Calculated properties

[r2SCAN meta-GGA] cubic LaCu4Au in #216: smallest copper–copper separation d_min = 2.52 Å, NN Cu–Au separation = 3.00 Å, NN La–Cu separation = 3.01 Å
[r2SCAN meta-GGA] orthorhombic LaAgSn2 in #63: NN Ag–Sn separation = 2.64 Å, NN La–Sn separation = 3.55 Å
[r²SCAN+rVV10] CuZn2SnSe4 in I-42m: NN Cu–Se separation = 2.39 Å, NN Zn–Se separation = 2.46 Å, NN Sn–Se separation = 2.73 Å
[r2SCAN meta-GGA] orthorhombic Y2PtSn4 in #38: NN Pt–Sn separation = 2.57 Å, smallest tin–tin separation d_min = 2.85 Å, NN Y–Sn separation = 3.18 Å, NN Y–Pt separation = 3.29 Å
[r²SCAN+U] monoclinic Ba2MnNbO6 in #15: NN Nb–O separation = 1.91 Å, NN Mn–O separation = 1.97 Å, NN Ba–O separation = 2.77 Å
[r²SCAN+rVV10] orthorhombic GdSeCl in #59: NN Gd–Cl separation = 2.69 Å, NN Gd–Se separation = 2.85 Å
[r²SCAN+rVV10] rhombohedral La2Ge2Se in #166: smallest germanium–germanium separation d_min = 2.52 Å, NN La–Se separation = 3.12 Å
[r2SCAN meta-GGA] tetragonal Li4NpS5 in #87: NN Np–S separation = 2.49 Å, NN Li–S separation = 2.53 Å
[r²SCAN+rVV10] triclinic C20H26Cl4F2N8P4 in #2: NN C–H separation = 1.08 Å, NN C–F separation = 1.36 Å, smallest carbon–carbon separation d_min = 1.38 Å, NN C–N separation = 1.45 Å, NN P–N separation = 1.55 Å, NN P–Cl separation = 2.04 Å
[r2SCAN meta-GGA] orthorhombic Fe6Pd5Au in #71: NN Fe–Pd separation = 2.67 Å, NN Pd–Au separation = 2.71 Å
[r2SCAN meta-GGA] tetragonal Y2ZnGa in #123: NN Y–Ga separation = 3.09 Å, NN Y–Zn separation = 3.09 Å
[r2SCAN meta-GGA] monoclinic Y2Rh2Zn in #15: NN Rh–Zn separation = 2.56 Å, NN Y–Rh separation = 2.84 Å
[r²SCAN+rVV10] trigonal In3SCl7 in #156: NN In–S separation = 2.50 Å, NN In–Cl separation = 2.54 Å
[r2SCAN meta-GGA] hexagonal Hf4C2BiSb in #187: NN Hf–C separation = 2.30 Å, NN Hf–Sb separation = 2.97 Å, NN Hf–Bi separation = 3.10 Å
[r2SCAN meta-GGA] monoclinic Fe3RhAs8 in #10: NN Fe–As separation = 2.34 Å, NN Rh–As separation = 2.47 Å
[r2SCAN meta-GGA] monoclinic Ca3AuZn in #12: smallest zinc–zinc separation d_min = 2.52 Å, NN Ca–Au separation = 3.06 Å, NN Ca–Zn separation = 3.06 Å